When NdSeCl (Pnma) is calculated with HSE06 (remark: 4f levels left out), the calculated energy band gap is 3.0 eV.
We ran r²SCAN+rVV10 on Bi3Sb (bismuth antimonide) (R3m) and found that its Vzz(Sb) is -6.30 ×10²¹ V/m², its EFG asymmetry parameter η at the Sb site is 0.00, its Sb NQCC (absolute value) is 82.8 MHz and its highest zero-field quadrupole resonance frequency of the Sb nuclei is 24.8 MHz.
We ran r²SCAN on CsGeO2RbS (C2/m) and found that its distance to the convex hull is 23 meV atom⁻¹, its atomization energy per atom is 3.97 eV atom⁻¹ and its crystallographic density Dx is 3.96 g/cm^3.
We ran r²SCAN+U on Sr2CeTaO6 (strontium cerium tantalum oxide) (P21/c) and found that its enthalpy of formation is -3.5 eV atom⁻¹.
We ran r²SCAN on YSi2 (yttrium silicide) (C2/m) and found that its maximum phonon frequency is 446 cm-1, its average phonon frequency is 239 cm-1, its Debye temperature from the mean phonon frequency is 459 K, its largest gap in the vibrational density of states (VDOS) is 40 cm-1, its zero-point vibrational energy is 44.5 meV atom⁻¹ and its specific isochoric heat capacity cv at T = 298 K is 0.455 J/(g K).
We ran sX-LDA on InBiV2O8 (indium bismuth vanadium oxide) (I-4) (1/1 SL) and found that its threshold energy for strong absorption (10 per micrometer) is 3.488 eV, its optical reflectance for 589 nm light is 18.54 %, its optical constant n at 589 nm is 2.512, its extinction coefficient k at 589 nm is 0.000, its optical constant n at 193 nm is 2.522 and its extinction coefficient k at 193 nm is 1.076.
We ran r²SCAN+rVV10 on non-crystalline Pb–Bi–Ga–O (21.7 at.% Pb, 12.4 at.% Bi, 10.2 at.% Ga and 55.7 at.% O) (remark: a learned potential made the glass) and found that its dens. is 7.800 g/cm^3, its Young's modulus (Y) is 36.950 GPa, its ⟨CN_cation⟩ is 4.286, its average bond length d_avg is 2.201 Å and its energy of formation ΔEf is -1.408 eV atom⁻¹.
When La on Mg's site in La3MgAlS7 (P63) (in the growth that favours it most) is calculated with r²SCAN with HSE06 band edges (remark: further charges may be stable), the formation energy E_f of the defect with charge +1 for a Fermi level at the top of the valence band is -0.36 eV.
When ThB4O8 (C2/c) is calculated with r²SCAN, the rms displacement of O along the a axis at 298 K is 0.066 Å, the rms vibrational amplitude of O in the b direction at 298 K is 0.066 Å and the u_rms,∥c(O, 298 K) is 0.066 Å.
When C6H10N2O4 (Ibam) is calculated with r²SCAN+rVV10, the per-atom electron population of the occupied C(2p) states is 2.4, the occupied C 2p band center relative to the valence band maximum is -5.37 eV, the per-atom electron population of the occupied H(1s) states is 0.5, the occupied H 1s band center relative to the valence band maximum is -7.76 eV, the per-atom electron population of the occupied O(2p) states is 4.7 and the occupied O 2p band center relative to the valence band maximum is -3.62 eV.
We ran r²SCAN on Ti5Fe4In (P4/mmm) and found that its unscreened plasma frequency is 3.94 eV, its √⟨v_F²⟩ is 3.54 ×10⁵ m/s, its product of electrical resistivity ρ and carrier mean free path λ is 13.9 ×10⁻¹⁶ Ω m², its minimum unscreened plasma frequency is 2.96 eV, its largest principal value of ωp is 4.34 eV and its resistivity × MFP along the best axis is 11.5 ×10⁻¹⁶ Ω m².
When CoNi4PdPt2Si4 (Fmm2) is calculated with r²SCAN, the mean atomic volume is 12 Å3/atom.
We ran r²SCAN on Pd3Au4In intermetallic (Immm) and found that its ρ × λ (worst axis) is 12.9 ×10⁻¹⁶ Ω m².
When C4H4N8O2 (P21/c) (under uniaxial strain of -2.4% in the [001] direction) is calculated with vdW-DF2, the calculated energy band gap is 2.2 eV.
When CdRh2Al intermetallic (Fm-3m) is calculated with PBEsol, the stiffness matrix element C44 is 82.26 GPa, the Poisson's ratio νH in the Hill approximation is 0.332, the longitudinal acoustic velocity (polycrystalline average) is 5.371 km/s, the speed of sound (shear waves, polycrystal) is 2.692 km/s and the Debye temperature ΘD from the average sound velocity is 367.9 K.
We ran r²SCAN+rVV10 on beta-I2Pt and found that its C11 is 29.2 GPa, its C12 is 15.1 GPa, its C13 is 11.3 GPa, its C22 is 25.8 GPa, its C23 is 10.0 GPa and its C33 is 37.8 GPa.
When YSc2InN (yttrium scandium indium nitride) (P4/mmm) is calculated with PBEsol, the mean atomic volume is 19 Å3/atom.
When HfZrO4 (Cmmm) is calculated with r²SCAN, the mean atomic volume is 13 Å3/atom.
When Ge on P's site in YP5 (P21/m) (site 4f at 0.38 0.59 0.05, in the growth that favours it most) is calculated with r²SCAN with HSE06 band edges, the formation energy E_f of the defect with charge 0 for a Fermi level at the top of the valence band is 1.57 eV and the formation energy E_f of the defect with charge -1 for a Fermi level at the top of the valence band is 1.63 eV.
We ran r²SCAN on RaNb2O6 (radium niobium oxide) (P21/c) and found that its electron band mass is 1.90 mₑ.
When KLaRuH6 (potassium lanthanum ruthenium hydride) (F-43m) is calculated with r²SCAN, the compression modulus is 56 GPa.
When BaMgGa2Sn2 intermetallic (P-3m1) is calculated with r²SCAN, the ρ × λ (worst axis) is 79.1 ×10⁻¹⁶ Ω m².
We ran HSE06 with spin–orbit coupling on free holes in Sr3Al2O6 (strontium aluminum oxide) (I4/mmm) and found that its Seebeck coefficient at 300 K and a carrier concentration of 1e+18 cm⁻³ is 550 μV/K, its Seebeck coefficient at 300 K and a carrier concentration of 1e+19 cm⁻³ is 352 μV/K, its Seebeck coefficient at 300 K and a carrier concentration of 1e+20 cm⁻³ is 161 μV/K and its Seebeck coefficient at 300 K and a carrier concentration of 1e+21 cm⁻³ is 47 μV/K.
We ran HSE06 on O(P) in SrCa2P2 (strontium calcium phosphide) (P-3m1) and found that its donor level (+/0) above Ev is 1.89 eV and its donor level (+/0) below Ec is 0.43 eV.